Simulation summary

We ran r2SCAN on monoclinic KVO2(SO4)·3H2O (P2_1) and found that its field gradient Vzz (K) is 1.33 ×10²¹ V/m², its field gradient's asymmetry (K) is 0.88, its quadrupole coupling size (K) is 1.94 MHz, its highest NQR line (K) is 1.09 MHz, its field gradient Vzz (V) is -7.51 ×10²¹ V/m² and its field gradient's asymmetry (V) is 0.94. We ran r²SCAN+rVV10 on orthorhombic Sr3YSe4 (Cmmm) and found that its interband ε2 (3 eV) is 0.22 and its interband ε2 (5 eV) is 5.1. We ran r2SCAN on tetragonal Ga2AlP2As (I-4m2) (remark: doubtful) and found that its electron effective mass is 0.36 m_e. We ran r²SCAN+rVV10 on triclinic C25H35NO4 (P1) and found that its elastic constant (C24) is 0.0 GPa, its elastic constant (C25) is 1.5 GPa, its elastic constant (C26) is 2.7 GPa, its elastic constant (C34) is 0.0 GPa, its elastic constant (C35) is -4.2 GPa and its elastic constant (C36) is -2.7 GPa. We ran r2SCAN on monoclinic AgZn4Al (C2/c) and found that its electrons per atom (filled shells, Ag 4d) is 9.8, its band centre from the Fermi level (filled shells, Ag 4d) is -5.81 eV, its electrons per atom (filled shells, Zn 3d) is 10, its band centre from the Fermi level (filled shells, Zn 3d) is -7.91 eV, its electrons per atom (filled shells, Al 3p) is 3.3 and its band centre from the Fermi level (filled shells, Al 3p) is -3.90 eV. We ran r2SCAN on monoclinic MgTaF6 (C2/m) and found that its mean Bader basin volume (Mg) is 4.5 Å³, its mean Bader basin volume (Ta) is 11.4 Å³ and its mean Bader basin volume (F) is 15.8 Å³. We ran PBEsol on trigonal Mg3Zn3SeTe5 (P3m1) and found that its hole mass (harmonic mean over directions) is 0.336 m_e. We ran HSE06 on triclinic C13H7ClN2O2 (P-1) and found that its calculated band gap is 3.46 eV. When monoclinic LaTiSiO5 (C2/c) is calculated with r²SCAN+U, the largest spin moment within a sphere is 0.66 μB and the best other order less best altermagnet is -0.6 meV per magnetic atom. We ran PBE0 on rhombohedral SrHf(BO3)2 (R3) and found that its calculated band gap is 7.68 eV. When monoclinic BeZrSiO5 (P2_1/c) is calculated with DD-r²SCANH with spin-orbit coupling, the excess of the least direct gap over the band gap by DD-r2SCANH is 0.06 eV. We ran r²SCAN+rVV10 on BiIn3Se6 (P21/m) and found that its field gradient Vzz (Bi) is -17.5 ×10²¹ V/m², its field gradient's asymmetry (Bi) is 0.03, its quadrupole coupling size (Bi) is 179 MHz and its highest NQR line (Bi) is 29.7 MHz. When orthorhombic Ca3Ti2O7(100) with a cubic PrCd(100) overlayer is calculated with r²SCAN+rVV10, the shortest distance across is 2.31 Å and the interface dipole is 1.38 eV. In the lab, unstrained SrO (phase not stated) shows a smallest direct gap of 5.79 eV (2 K, at X). When cubic SrO (F-43m) (lattice parameters set to BaO values) is calculated with r2SCAN, the calculated smallest direct gap is 2.951 eV. We ran HSE06 on monoclinic Sr2YZrO6 (P2_1/c) and found that its calculated gap of one spin is 6.34 eV. We ran r2SCAN on the (010) surface of Sr6GeN2 (C2/m) (5.3 Å film) and found that its mean distance to the nearest neighbour is 2.533 Å, its distance between the film's outermost nuclei is 3.761 Å and its shortest distance between two atoms is 2.410 Å. We ran r²SCAN+rVV10 on tetragonal AgGaSe2(110) with a tetragonal AgAlSe2(110) overlayer, fit 3 and found that its work of separation is 0.50 J/m², its shortest distance across is 2.40 Å and its interface dipole is 0.06 eV. We ran a thermal average over PBEsol's bands (fitted to HSE06's, with spin-orbit coupling) on tetragonal BaHfN2 (P4/nmm) and found that its holes' conductivity mass on HSE06's bands is 0.663 mₑ. We ran r²SCAN + SOC on negative charge carriers (e⁻) in monoclinic Cu2SiSe3 (Cc) (remark: The undoped crystal's own electrons and holes change the coefficient by 10 μV/K or more up to 10¹⁸ per cm³ at 900 K, and the second set's often at heavier doping and lower temperature too. Those values hang on the gap, and on giving electrons and holes the same relaxation time. r2SCAN usually makes a gap too narrow. HSE06 gives these bands a gap of 1.37 eV) and found that its highest power factor over relaxation time (300 K) is 7.1 ×10¹⁰ W/(m K² s), its highest power factor over relaxation time (600 K) is 18 ×10¹⁰ W/(m K² s) and its highest power factor over relaxation time (900 K) is 26 ×10¹⁰ W/(m K² s). When cubic NbC(100) with a cubic HfN(100) overlayer is calculated with r²SCAN+rVV10, the work of separation is 3.85 J/m², the shortest distance across is 2.20 Å and the contact potential is -1.54 eV. Experiment gives Mg2Si (Fm-3m) a static permittivity of 20. When Mg2Si (Fm-3m) is calculated with r2SCAN, the mean static permittivity is 19.7, the mean polar phonon is 44 meV and the mean phonon is 29 meV. We ran r²SCANh on brookite TiO2 and found that its magnetic moment is 0.00 μB/atom. We ran HSE06 on rhombohedral In2Ga2N3Sb (R3m) and found that its formation energy is 0.15 eV/atom. When TlScSnTe3 (P21/m) is calculated with r²SCAN+rVV10, the electrons per atom (filled shells, Tl 6s) is 1.9, the band centre from the valence band top (filled shells, Tl 6s) is -5.81 eV, the electrons per atom (filled shells, Tl 6p) is 1.0, the electrons per atom (filled shells, Sc 3d) is 1.7, the band centre from the valence band top (filled shells, Sc 3d) is -2.71 eV and the electrons per atom (filled shells, Sn 5s) is 1.6. We ran LDA on tetragonal Ca2Au2SeTeF2 (P4mm) and found that its volume is 18.2 Å³/atom. When rhombohedral Mg4RhPt2 (R-3m) is calculated with r2SCAN, the interband ε2 (3 eV) is 8.6 and the interband ε2 (5 eV) is 3.8. When tetragonal MgFeNi2C (P4/mmm) (-1.5% strain along the [100] axis, no transverse cell relaxation) is calculated with PBEsol+SOC, the magnetic moment is 0.02 μB/atom. When rhombohedral Pb4MgS5 (R-3m) (pressure: 1 GPa) is calculated with HISS, the calculated smallest direct gap is 1.188 eV. When L12 Ni3Ga is calculated with r²SCAN + SOC, the orbital moments (spins along a, Ni) is 0.020 μB. When cubic PbZrF6 (Fm-3m) is calculated with r2SCAN, the electron density of states mass is 3.4 m_e, the effective density of conduction states at 300 K is 1.6e+20 per cm³, the distance to the next conduction band is 0.21 eV, the hole mass is 0.78 m_e, the hole density of states mass is 1.9 m_e and the effective density of valence states at 300 K is 6.5e+19 per cm³. We ran r²SCAN+U+rVV10 shifted to the HSE06 gap on monoclinic WBr2Cl2 (C2/m) and found that its refractive index at 589 nm (at 34° from a) is 2.24, its refractive index at 589 nm (at 35° from c) is 2.65 and its refractive index at 589 nm (along b) is 2.81. When tetragonal NiAu (P4/nmm) is calculated with HSEsol (remark: doubtful: the cell isn't fully relaxed), the lowest optical phonon at the zone centre (negative if imaginary) is 72.66 cm⁻¹.